First-principles data

1. Rb2MoS4 (dirubidium tetrathiomolybdate) [Pnma, no. 62]: r2SCAN+rVV10 VB1–VB2 splitting 0.00 eV
2. LiCaGaN2 [P21/c], holes: HSE06+SOC thermoelectric power at 900 K and a carrier density of 1e+18 cm⁻³ 755 uV/K, thermoelectric power at 900 K and a carrier density of 1e+19 cm⁻³ 557 uV/K, thermoelectric power at 900 K and a carrier density of 1e+20 cm⁻³ 360 uV/K, thermoelectric power at 900 K and a carrier density of 1e+21 cm⁻³ 172 uV/K
3. Sr2WN3 [P-1, no. 2]: HSE06+SOC carrier concentration n = p in the undoped material at 900 K 1.1e+16 per cm³
4. Mg2MnIn3S8 [C2/m, no. 12]: r2SCAN minimum manganese–sulfur bond distance d_min 2.42 angstrom, minimum magnesium–sulfur bond distance d_min 2.44 angstrom, minimum indium–sulfur bond distance d_min 2.58 angstrom
5. FeZr2F11 [Ibam]: HSE06 calculated minimum direct band gap 5.13 eV
6. InSbTe3 [R3m, no. 160]: HSE06 calculated band gap 0.30 eV
7. glassy Se55Sb22As13P10: r2SCAN+rVV10 (remark: a learned potential made the glass) mass per unit volume 4.679 g/cm^3, E-modulus 18.418 GPa, mean coordination number ⟨r⟩ 2.493, average bond length 2.514 angstrom, formation energy E_f -0.094 eV/atom
8. YAuO3 [Pbcm, no. 57]: r2SCAN crystal density 8.29 g/cm^3
9. ordered Hf0.25Ti0.75 [P6_3/mmc, no. 194]: r2SCAN V/N 18.6 A^3/atom
10. Hf3GeO8 [I-42m, no. 121]: r2SCAN, harmonic lowest zone-centre optical mode frequency calculated with r2SCAN (negative if imaginary) 89 1/cm, r2SCAN frequency of the highest-lying Γ phonon before the LO-TO correction 771 1/cm, softest cell-doubling zone-boundary phonon in r2SCAN (imaginary frequencies given as negative) 27 1/cm, largest-magnitude imaginary frequency in the r2SCAN phonon spectrum (shown as negative, 0 if none) 0 1/cm, phonon cutoff frequency from r2SCAN 805 1/cm, r²SCAN mean phonon frequency 387 1/cm
11. NaCdPSe4 [I-4, no. 82]: vdW-DF3-opt2 V/N 29.9 A^3/atom
12. ScSbTe3 [Pnma, no. 62]: r2SCAN+SOC (remark: The undoped crystal's own electrons and holes change the coefficient by 10 μV/K or more up to 10¹⁸ per cm³ at 600 K and up to 10¹⁹ at 900 K, and the second set's often at heavier doping and lower temperature too. Those values hang on the gap, and on giving electrons and holes the same relaxation time. r2SCAN usually makes a gap too narrow. HSE06 gives these bands a gap of 0.95 eV) intrinsic a-axis thermopower at 600 K 142 uV/K, intrinsic a-axis thermopower at 900 K 22 uV/K, thermopower S (undoped, b direction, 600 K) -129 uV/K, thermopower S (undoped, b direction, 900 K) -34 uV/K, intrinsic c-axis thermopower at 600 K -107 uV/K, intrinsic c-axis thermopower at 900 K -79 uV/K